Simulation summary

| Compound | Symmetry | Theory | Remark | Result |
|---|---|---|---|---|
| Ta$_{3}$WO | P4/mmm, #123 | r²SCAN | - | cell volume V (5 atoms) 74.70 Å³; volume per atom 14.94 Å³ |
| D022 TaPt$_{3}$ | - | HSE06 | - | cell volume V 123.7 Å³; number of atoms in the cell 8 |
| alpha-WO$_{3}$ | P4/nmm, #129 | r²SCAN | - | cell volume V 112.1 Å³; number of formula units Z 2 |
| CuAlHf$_{2}$O$_{6}$ | R3, #146 | BLYP | - | cell volume V (hexagonal axes) 349.3 Å³; number of formula units Z 3 |
| Pb$_{3}$ZrTi$_{2}$O$_{9}$ | P4/mmm, #123 | MACE-MPA-0 (machine-learned potential) | - | cell volume V 201.0 Å³; number of formula units Z 1; volume per atom 13.40 Å³ |
| Ba$_{2}$YInSe$_{5}$ | Cmc2$_{1}$, #36 | r2SCAN+rVV10 | - | cell volume V 1070 Å³; number of atoms in the cell 36 |
| CaMgAsCl | R-3m | PET-OMAD-S+D3(BJ) (machine-learned potential) | - | cell volume V (hexagonal axes) 543.9 Å³; number of formula units Z 6; volume per atom 22.66 Å³ |
| SnSSe | P6$_{3}$mc, #186 | rev-vdW-DF2 | - | cell volume V (6 atoms) 145.3 Å³ |
| cubic AlAs | - | WC | - | cell volume V (Z = 4) 185.5 Å³; volume per atom 23.18 Å³ |
| Y$_{2}$O$_{3}$ | Pbcn, #60 | GGA-PBEsol | - | cell volume V (20 atoms) 276.7 Å³; volume per atom 13.83 Å³ |
| C14H28Co3N6O20P4 | P-1 | r2SCAN+rVV10 | - | cell volume V (Z = 1) 676.5 Å³ |
| LiAgPbN$_{2}$ | P$\bar{4}$m2, #115 | GGA-PBEsol | - | cell volume V (Z = 1) 73.90 Å³ |
| Ca$_{2}$AgIn | P4/mmm, #123 | GGA-PBEsol | - | cell volume V 103.1 Å³; number of atoms in the cell 4 |
| Sr$_{5}$V$_{2}$Cr$_{3}$O$_{14}$ | P1, #1 | PBE+U | - | cell volume V 330.7 Å³; number of formula units Z 1 |
| Ba2SnTi3O9 | P4/mmm | GGA-PBEsol | - | cell volume V (15 atoms) 184.5 Å³ |
| HgCdSe$_{2}$ | P3m1, #156 | rev-vdW-DF2 | - | cell volume V 121.0 Å³; number of formula units Z 1 |
| YAl$_{5}$N$_{6}$ | P2/m, #10 | PET-OMAD-S (machine-learned potential) | - | cell volume V (12 atoms) 112.3 Å³; volume per atom 9.360 Å³ |
| La10OSe14 | I41/acd | r2SCAN+D4 | - | cell volume V (200 atoms) 5364 Å³ |
| Rb$_{2}$TlScCl$_{6}$ | P4/mmm, #123 | r²SCAN | - | cell volume V 332.3 Å³; number of atoms in the cell 10; volume per atom 33.23 Å³ |
| Nb2CN | Imm2 | MACE-MPA-0 (machine-learned potential) | - | cell volume V (8 atoms) 90.76 Å³ |
| NaCd$_{2}$InSe$_{2}$S$_{2}$ | Fmm2, #42 | PET-MAD-S 1.6 (machine-learned potential) | - | cell volume V (Z = 4) 883.5 Å³; volume per atom 27.61 Å³ |
| Mn$_{4}$Fe$_{8}$Ge$_{3}$Si | R$\bar{3}$m, #166 | GGA-PBE | - | cell volume V (hexagonal axes) 545.8 Å³; number of formula units Z 3 |
| AlVC$_{2}$ | P3m1, #156 | GGA-PBEsol | - | cell volume V (Z = 2) 83.63 Å³ |
| Zr2TiSe3H3I3 | Cm | LDA | - | cell volume V (Z = 2) 454.5 Å³ |
| hexagonal GeSb$_{2}$Te$_{4}$ | R$\bar{3}$m, #166 | PET-OMAD-S (machine-learned potential) | - | cell volume V (hexagonal axes, 21 atoms) 604.5 Å³ |
| CsNaTlBi | R3m | r2SCAN+D4 | - | cell volume V (hexagonal axes, Z = 3) 497.7 Å³ |
| wurtzite CdSe | - | r²SCAN | - | cell volume V 115.5 Å³; number of formula units Z 2 |
| La$_{10}$Bi$_{3}$Te$_{3}$ | P$\bar{6}$2m, #189 | r2SCAN+rVV10 | - | cell volume V 527.2 Å³; number of formula units Z 1 |
| NaAlO2 | I-42d | r²SCAN | - | cell volume V (Z = 4) 193.4 Å³; volume per atom 12.09 Å³ |
| MoNbO$_{4}$ | Cmmm, #65 | MACE-MPA-0 (machine-learned potential) | doubtful: it relaxed to a cell whose proportions differ from the given one's by over 8% | cell volume V 150.9 Å³; number of formula units Z 2; volume per atom 12.58 Å³ |
| 1T-HfS2 | P-3m1 | r2SCAN+D4 | - | cell volume V 68.34 Å³; number of formula units Z 1; volume per atom 22.78 Å³ |
| orthorhombic BaBr2 | Pnma | GGA-PBEsol | - | cell volume V (Z = 4) 394.1 Å³ |